{"compound": "VMnB", "space_group": "Fmmm", "method": "DFT (PBEsol)", "crystal density [g/cc]": 6.920, "mean distance to the closest neighbouring atom [Å]": 2.172, "lattice parameter a [Å]": 4.287, "b-axis lattice constant [Å]": 7.116, "lattice constant c [Å]": 7.343, "average V-site bond length (15 nearest neighbors) [Å]": 2.523}
{"compound": "PbB₆O₁₀", "space_group": "C2, No. 5", "method": "r2SCAN meta-GGA", "crystal density [g/cc]": 3.70, "signed distance to the hull of all other phases (positive above) [meV per atom]": 70, "cohesive energy [eV atom⁻¹]": 6.41}
{"compound": "LaCuBeSi₂", "space_group": "I4̄m2, No. 119", "method": "r2SCAN meta-GGA", "crystal density [g/cc]": 5.37, "signed distance to the hull of all other phases (positive above) [meV per atom]": 22, "cohesive energy [eV atom⁻¹]": 4.70, "Fermi-level density of states [per eV per atom]": 0.23}
{"compound": "LiSrGaAs2", "space_group": "P3m1", "method": "r2SCAN meta-GGA", "crystal density [g/cc]": 4.55, "cohesive energy [eV atom⁻¹]": 3.30, "Fermi-level density of states [per eV per atom]": 0.016}
{"compound": "LiS·H₂O", "space_group": "Immm, No. 71", "method": "r2SCAN meta-GGA", "crystal density [g/cc]": 1.19, "signed distance to the hull of all other phases (positive above) [meV per atom]": 48, "cohesive energy [eV atom⁻¹]": 3.44}
{"compound": "LaSn", "space_group": "Pm-3m", "system": "no spin", "method": "r2SCAN meta-GGA", "crystal density [g/cc]": 6.83, "cohesive energy [eV atom⁻¹]": 4.32, "Fermi-level density of states [per eV per atom]": 1.37}
{"compound": "BaPa₂O₆", "space_group": "P4/mmm, No. 123", "method": "r2SCAN meta-GGA", "crystal density [g/cc]": 7.06, "signed distance to the hull of all other phases (positive above) [meV per atom]": -11}
{"compound": "thorium oxycarbonate (ThO(CO₃))", "space_group": "Amm2, No. 38", "method": "r²SCAN+rVV10", "crystal density [g/cc]": 7.31, "cohesive energy [eV atom⁻¹]": 7.11}